Compound, Space group, Method, Remark, Net magnetic moment [μB/formula unit]
Cd1 Cr7 O12, "Im-3, #204", DFT-r2SCAN, another spin order may be lower, 20.0
S2 Zr9, "I4_1/amd, #141", DFT-r2SCAN, -, 0.00
MnNiGeSn, F-43m, AM05, another spin order may be lower, 3.93
Ga1 In1 O2, "Amm2, #38", DFT-r2SCAN, -, 0.00
Nb4 S8 V1, "P6_3/mmc, #194", DFT-PBEsol, -, 1.55
Cs2 N4 W1 Zr1, "I-4, #82", DFT-r2SCAN, -, 0.00
Br4 Fe1 K1 Na1, "P2_1, #4", r2SCAN+U+rVV10, -, 0.00
Dy31 O48 Sb1, "R3, #146", DFT-r2SCAN, 4f moments left out, 0.00
I4 Pb1 Sn1, "C2/m, #12", rev-vdW-DF2, -, 0.00
Bi1 Mn1 Pt1, "P4_2/mmc, #131", revTPSS, another spin order may be lower, 4.54
Ba1 Cl6 Mo1, "R-3, #148", DFT-HSE06, -, 2.0
As1 Cd7 Gd1 Se8 Te7 Zn8, "R3m, #160", r2SCANh, -, 7.00
rock-salt SrS, Fm-3m, DFT-r2SCAN, -, 0.00
Ba3 Nb2 O9 Pu1, "P-3m1, #164", r2SCAN+U, -, 0.00
Na1 O2 Tb1, "R-3m, #166", DFT-r2SCAN, 4f moments left out, 0.00
Al1 Ca1 H24 Ir2 Re1 Y4, "P3m1, #156", DFT-r2SCAN, -, 0.00
Ni15SnGe4, P4/mmm, DFT-r2SCAN, -, 0.64
F6 Li1 Mn1 V1, "P321, #150", r2SCAN+U, -, 3.00
Al8 As9 Zn1, "P3m1, #156", DFT-r2SCAN, -, 0.00
Cr1 Ga3 Ti4, "I4/mmm, #139", DFT-r2SCAN, -, 0.00
CoNi2Cu5, R3m, DFT-r2SCAN, another spin order may be lower, 2.86
As1 Pt1 Sc1, "P6_3mc, #186", DFT-r2SCAN, -, 0.00
Bi2 Ca1 O6 Si1, "P4_2/mcm, #132", DFT-r2SCAN, -, 0.00
NaBaVO4, P3, r2SCAN+U, -, 0.00
Ca1 Ni3 Ru2, "P6/mmm, #191", OFR2, another spin order may be lower, 3.08
Ce1 Ge2 In1 La1, "Cmmm, #65", DFT-PBEsol, another spin order may be lower, 0.61
F6 Ni1 Pb1, "R-3, #148", DFT-r2SCAN, -, 0.00
O5 Sc2 Sn2, "P2/c, #13", r2SCAN+rVV10, -, 0.00
H4 Mn1 Rb2, "I4/mmm, #139", BEEF-vdW, not the ground state; doubtful: it relaxed to a cell whose proportions differ from the given one's by over 8%, 4.98
Li5CrBr2Cl6, Cmmm, r2SCAN+U, -, 3.00
Nd2 Ni1 O4, "I4/mmm, #139", DFT-PBE, other calculations of this phase find no net moment, 5.75
Cl6 Nb1 Rb1, "F-43m, #216", r2SCAN+rVV10, -, 0.00